First-principles data

Within PET-MAD-S 1.6 (machine-learned potential), ordered Mg0.5Hg0.5Te (P3m1, trigonal) is found to have a lowest zone-center optical phonon frequency (negative if imaginary) of 21.77 cm⁻¹.
Ti3C2N (P-3m1, trigonal) was studied in HSE, where its lowest zone-center optical phonon frequency (negative if imaginary) equals 189.2 cm⁻¹.
Within SevenNet-l3i5 (machine-learned potential), Ti2CoAl3 (R-3m, rhombohedral) is found to have a lowest zone-center optical phonon frequency (negative if imaginary) of 59.82 cm⁻¹.
SiGe4C (P3m1) (at 6 GPa) was studied in r²SCAN, where its lowest zone-center optical phonon frequency (negative if imaginary) equals 64.57 cm⁻¹.
NbPt3 (Pm-3m, cubic) (+0.5% biaxial strain in the (001) plane) was studied in GGA-PBEsol, where its lowest zone-center optical phonon frequency (negative if imaginary) equals 103.3 cm⁻¹.
Within MACE-MPA-0 (machine-learned potential), La6LuScO2 (Fm-3m, cubic) (-1% biaxial strain in the (001) plane) is found to have a lowest zone-center optical phonon frequency (negative if imaginary) of -31.80 cm⁻¹.
Within GGA-PBEsol, Ag3BiSe4 (I-42m, tetragonal) is found to have a lowest zone-center optical phonon frequency (negative if imaginary) of 32.04 cm⁻¹.
Within GGA-PBEsol, Sc2Ru3Ga (Cmmm, orthorhombic) is found to have a lowest zone-center optical phonon frequency (negative if imaginary) of 103.3 cm⁻¹, a λ of 0.425 and an electronic mean free path at T = 300 K of 5.920 nm.
copper germanium sulfide (Imm2, orthorhombic) (-0.75% uniaxial strain along [010]) was studied in HSE, where its lowest zone-center optical phonon frequency (negative if imaginary) equals 68.83 cm⁻¹.
Within GGA-PBEsol, RbHgScF6 (P312) (-1.2% uniaxial strain along [11-20]) is found to have a lowest zone-center optical phonon frequency (negative if imaginary) of 46.62 cm⁻¹, a mean high-frequency relative permittivity of 2.261 and a n_avg (long-wavelength limit, mean over directions) of 1.504.
Within GFN1-xTB (tight binding), Ga4AlInN6 (Cmmm) (+1.6% uniaxial strain along [001]) is found to have a lowest zone-center optical phonon frequency (negative if imaginary) of -106.2 cm⁻¹.
La2Cu2GeZn (P-6m2, hexagonal) was studied in PET-OMat-S (machine-learned potential), where its lowest zone-center optical phonon frequency (negative if imaginary) equals 50.84 cm⁻¹.
La2Mn2O3S2 (I4/mmm, tetragonal) was studied in r²SCAN, where its lowest zone-center optical phonon frequency (negative if imaginary) equals 47.16 cm⁻¹.
Within GGA-PBEsol, Sc3Pd2Ni (P4/mmm) (-3% uniaxial strain along [110], other dimensions held) is found to have a lowest zone-center optical phonon frequency (negative if imaginary) of 78.14 cm⁻¹.
Within PET-MAD-S 1.6 (machine-learned potential), magnesium metasilicate (C2/m, monoclinic) is found to have a lowest zone-center optical phonon frequency (negative if imaginary) of 158.0 cm⁻¹, an average lattice thermal conductivity at 300 K of 25.74 W m⁻¹ K⁻¹ and an average κ_L at 300 K (isotopically pure) of 26.31 W m⁻¹ K⁻¹. In experiments on MgSiO3 (enstatite, Pbca), the thermal conductivity is 4.34 W/(m K) (293 K).
HfSnSe2Te2 (P-3m1) was studied in rev-vdW-DF2, where its lowest zone-center optical phonon frequency (negative if imaginary) equals 28.80 cm⁻¹.
Pb2Sn2S3Se (R-3m, rhombohedral) (-4.5% uniaxial strain along [0001]) was studied in GGA-PBEsol, where its lowest zone-center optical phonon frequency (negative if imaginary) equals 35.72 cm⁻¹.
Within GGA-PBEsol, full-Heusler TaFe2Al (Fm-3m, cubic) (at 4 GPa) is found to have a lowest zone-center optical phonon frequency (negative if imaginary) of 222.2 cm⁻¹, an average lattice thermal conductivity at 300 K of 33.65 W m⁻¹ K⁻¹ and an average κ_L at 300 K (isotopically pure) of 33.98 W m⁻¹ K⁻¹.
KZrF5 (Immm, orthorhombic) was studied in SG4, where its lowest zone-center optical phonon frequency (negative if imaginary) equals 36.73 cm⁻¹, its mean high-frequency relative permittivity equals 1.898 and its n_avg (long-wavelength limit, mean over directions) equals 1.378.
Al2Se2ClBr (Cm, monoclinic) was studied in rVV10, where its lowest zone-center optical phonon frequency (negative if imaginary) equals 42.94 cm⁻¹.
Within r²SCAN, FeCu2Al4 (I4/mmm) is found to have a lowest zone-center optical phonon frequency (negative if imaginary) of 123.1 cm⁻¹.
Within PET-MAD-S 1.6 (machine-learned potential), SrSnTe2 (Cm, monoclinic) is found to have a lowest zone-center optical phonon frequency (negative if imaginary) of -36.45 cm⁻¹.
Within GGA-PBEsol, InAl2GaBAs5 (Cm, monoclinic) (+3% biaxial strain in the (001) plane) is found to have a lowest zone-center optical phonon frequency (negative if imaginary) of 53.37 cm⁻¹.
Within r²SCAN, tin (Cmcm, orthorhombic) is found to have a lowest zone-center optical phonon frequency (negative if imaginary) of 18.37 cm⁻¹, an average lattice thermal conductivity at 300 K of 7.749 W m⁻¹ K⁻¹ and an average κ_L at 300 K (isotopically pure) of 7.961 W m⁻¹ K⁻¹. Experimentally, Sn (β, I41/amd) has a thermal conductivity of 67 W/(m K).
Li2CaI4 (C2/m) was studied in r²SCAN, where its lowest zone-center optical phonon frequency (negative if imaginary) equals 33.23 cm⁻¹.
MgYAlPb2 (P3m1, trigonal) was studied in HSE, where its lowest zone-center optical phonon frequency (negative if imaginary) equals 57.57 cm⁻¹.
Ca4Cd4SiGe3 (I4mm, tetragonal) was studied in r²SCAN, where its lowest zone-center optical phonon frequency (negative if imaginary) equals 74.10 cm⁻¹.
LiH4WNS4 (I-4, tetragonal) was studied in r2SCAN+D3(BJ), where its lowest zone-center optical phonon frequency (negative if imaginary) equals -171.5 cm⁻¹.
IrPdO4 (Cmmm, orthorhombic) (+1.5% biaxial strain in the (001) plane) was studied in GGA-PBEsol (remark: doubtful), where its lowest zone-center optical phonon frequency (negative if imaginary) equals -125.4 cm⁻¹.
Within PET-OMAD-S (machine-learned potential), Sc2HfN3 (Immm) is found to have a lowest zone-center optical phonon frequency (negative if imaginary) of 188.2 cm⁻¹.
Na2TiF6 (P-31m) was studied in r²SCAN, where its lowest zone-center optical phonon frequency (negative if imaginary) equals 51.68 cm⁻¹, its mean high-frequency relative permittivity equals 2.162, its n_avg (long-wavelength limit, mean over directions) equals 1.470 and its optical anisotropy Δn (n_e − n_o) equals 0.009. In experiments on Na2TiF6 (hexagonal, P321), the refractive index is 1.419 (at 589 nm, in the basal plane).
strontium hafnate (Cmcm, orthorhombic) (+2% biaxial strain in the (001) plane) was studied in GGA-PBEsol, where its lowest zone-center optical phonon frequency (negative if imaginary) equals -75.79 cm⁻¹, its mean high-frequency relative permittivity equals 4.476 and its n_avg (long-wavelength limit, mean over directions) equals 2.116.